Crystal, Symmetry, Case, Theory, Remark, Result, experiment
clinopyroxene MgGeO3, C2/c, -, r2SCAN+rVV10, -, density 4.47 g/cm³; energy above competing phases 3 meV/atom; cohesive energy 5.29 eV/atom, "MgGeO3 (ilmenite, R-3): density 4.97 g/cm³"
Ba2Ga5Sn3, "P-4m2, no. 115", -, DFT (r2SCAN), -, density 6.15 g/cm³, -
Cu3Be2O5, "Pmmm, no. 47", -, r2SCAN+U, -, density 5.26 g/cm³; energy above competing phases 29 meV/atom, -
Na5AlS4, "Pmc21, no. 26", non-spin-polarized, r2SCAN+rVV10, -, density 2.04 g/cm³; cohesive energy 3.51 eV/atom, -
CoTe (cobalt(II) telluride), "F-43m, no. 216", -, r2SCAN+rVV10, -, density 6.02 g/cm³; cohesive energy 3.70 eV/atom, "CoTe (hexagonal, P63/mmc): density 8.8 g/cm³ (298 K)"
a-Fe56P18Si16Ta10, -, -, DFT (r2SCAN), a learned potential made the glass, density 7.94 g/cm³, -
Fe13Pt3, "Amm2, no. 38", -, DFT (r2SCAN), -, density 10.76 g/cm³; energy above competing phases 33 meV/atom; cohesive energy 4.99 eV/atom; states at Fermi level 0.53 per eV per atom, -
SrHfN2, "P4/nmm, no. 129", -, DFT (r2SCAN), -, density 7.33 g/cm³; cohesive energy 6.05 eV/atom, -
CdGaAlSe2TeS, "P1, no. 1", -, DFT (PBEsol), -, density 4.791 g/cm³; mean distance to the nearest neighbour 2.412 Å; lattice constant a 6.729 Å; lattice constant b 8.259 Å; lattice constant c 10.67 Å; mean distance from the Cd site to its 4 nearest neighbours 2.662 Å, -
a-Co47Fe34B19, -, -, DFT (r2SCAN), a learned potential made the glass, density 7.934 g/cm³; mean coordination 12.315; mean bond length 2.441 Å; formation energy 0.005 eV/atom, -
Hf2TiN, Cmmm, -, DFT (r2SCAN), -, density 10.61 g/cm³; energy above competing phases 186 meV/atom; cohesive energy 6.45 eV/atom; states at Fermi level 0.57 per eV per atom, -
Zn3MoN4, "Pmn21, no. 31", -, DFT (r2SCAN), -, density 5.97 g/cm³; energy above competing phases -128 meV/atom; cohesive energy 4.01 eV/atom, -